Compound, Space group, Theory, Result
Sc3MgCo2, "P4/mmm, No. 123", r²SCAN, orbital-resolved DOS at EF for Sc 3d (eV⁻¹ per Sc atom) 0.37; orbital-resolved DOS at EF for Co 3d (eV⁻¹ per Co atom) 0.11
FeRhPt6, "P4/mmm, No. 123", r²SCAN, orbital-resolved DOS at EF for Fe 3d (eV⁻¹ per Fe atom) 0.70; orbital-resolved DOS at EF for Rh 4d (eV⁻¹ per Rh atom) 1.83; orbital-resolved DOS at EF for Pt 5d (eV⁻¹ per Pt atom) 0.81
Ba5Mg4Ag, P4/mmm, r²SCAN, orbital-resolved DOS at EF for Ba 5d (eV⁻¹ per Ba atom) 1.18; orbital-resolved DOS at EF for Ag 4d (eV⁻¹ per Ag atom) 0.032
Sr2AgGe2, "C2/m, No. 12", r²SCAN, orbital-resolved DOS at EF for Sr 4d (eV⁻¹ per Sr atom) 0.35; orbital-resolved DOS at EF for Ag 4d (eV⁻¹ per Ag atom) 0.065; orbital-resolved DOS at EF for Ge 4s (eV⁻¹ per Ge atom) 0.009; orbital-resolved DOS at EF for Ge 4p (eV⁻¹ per Ge atom) 0.55
YRh7, "Fm-3m, No. 225", r²SCAN, orbital-resolved DOS at EF for Y 4d (eV⁻¹ per Y atom) 0.11; orbital-resolved DOS at EF for Rh 4d (eV⁻¹ per Rh atom) 0.92
C15 ScNi2, -, r²SCAN, orbital-resolved DOS at EF for Sc 3d (eV⁻¹ per Sc atom) 0.49; orbital-resolved DOS at EF for Ni 3d (eV⁻¹ per Ni atom) 0.47
Ca2Cu17, "R-3m, No. 166", r²SCAN, orbital-resolved DOS at EF for Ca 3d (eV⁻¹ per Ca atom) 0.27; orbital-resolved DOS at EF for Cu 3d (eV⁻¹ per Cu atom) 0.089
Sr2Au3Sn, Imm2, r²SCAN, orbital-resolved DOS at EF for Sr 4d (eV⁻¹ per Sr atom) 0.50; orbital-resolved DOS at EF for Au 5d (eV⁻¹ per Au atom) 0.081; orbital-resolved DOS at EF for Sn 5s (eV⁻¹ per Sn atom) 0.047; orbital-resolved DOS at EF for Sn 5p (eV⁻¹ per Sn atom) 0.96
AgZn2In, "Cm, No. 8", r²SCAN, orbital-resolved DOS at EF for Ag 4d (eV⁻¹ per Ag atom) 0.043; orbital-resolved DOS at EF for Zn 3d (eV⁻¹ per Zn atom) 0.006; orbital-resolved DOS at EF for In 5s (eV⁻¹ per In atom) 0.082; orbital-resolved DOS at EF for In 5p (eV⁻¹ per In atom) 0.43
Sr3Au4Sn2, "C2/m, No. 12", r²SCAN, orbital-resolved DOS at EF for Sr 4d (eV⁻¹ per Sr atom) 0.46; orbital-resolved DOS at EF for Au 5d (eV⁻¹ per Au atom) 0.085; orbital-resolved DOS at EF for Sn 5s (eV⁻¹ per Sn atom) 0.039; orbital-resolved DOS at EF for Sn 5p (eV⁻¹ per Sn atom) 0.80
Ca2Rh4SbAs3, "P-4m2, No. 115", r²SCAN, orbital-resolved DOS at EF for Ca 3d (eV⁻¹ per Ca atom) 0.29; orbital-resolved DOS at EF for Rh 4d (eV⁻¹ per Rh atom) 0.62; orbital-resolved DOS at EF for Sb 5s (eV⁻¹ per Sb atom) 0.068; orbital-resolved DOS at EF for Sb 5p (eV⁻¹ per Sb atom) 0.35; orbital-resolved DOS at EF for As 4s (eV⁻¹ per As atom) 0.038; orbital-resolved DOS at EF for As 4p (eV⁻¹ per As atom) 0.36
Co3InSn2, P6/mmm, r²SCAN, orbital-resolved DOS at EF for Co 3d (eV⁻¹ per Co atom) 0.42; orbital-resolved DOS at EF for In 5s (eV⁻¹ per In atom) 0.031; orbital-resolved DOS at EF for In 5p (eV⁻¹ per In atom) 0.098; orbital-resolved DOS at EF for Sn 5s (eV⁻¹ per Sn atom) 0.009; orbital-resolved DOS at EF for Sn 5p (eV⁻¹ per Sn atom) 0.17
CaScSn6, "P4/mmm, No. 123", r²SCAN, orbital-resolved DOS at EF for Ca 3d (eV⁻¹ per Ca atom) 0.19; orbital-resolved DOS at EF for Sc 3d (eV⁻¹ per Sc atom) 0.74; orbital-resolved DOS at EF for Sn 5s (eV⁻¹ per Sn atom) 0.064; orbital-resolved DOS at EF for Sn 5p (eV⁻¹ per Sn atom) 0.29
Na3Cr3VSe8, R-3m, r²SCAN, orbital-resolved DOS at EF for Cr 3d (eV⁻¹ per Cr atom) 0.046; orbital-resolved DOS at EF for V 3d (eV⁻¹ per V atom) 1.65; orbital-resolved DOS at EF for Se 4p (eV⁻¹ per Se atom) 0.27
ThCr2Si2-type PrCo2P2, -, r²SCAN, orbital-resolved DOS at EF for Pr 5d (eV⁻¹ per Pr atom) 0.49; orbital-resolved DOS at EF for Co 3d (eV⁻¹ per Co atom) 0.55; orbital-resolved DOS at EF for P 3p (eV⁻¹ per P atom) 0.26
Ni12AlSb3, "P4/mmm, No. 123", r²SCAN, orbital-resolved DOS at EF for Ni 3d (eV⁻¹ per Ni atom) 0.57; orbital-resolved DOS at EF for Al 3p (eV⁻¹ per Al atom) 0.11; orbital-resolved DOS at EF for Sb 5s (eV⁻¹ per Sb atom) 0.014; orbital-resolved DOS at EF for Sb 5p (eV⁻¹ per Sb atom) 0.40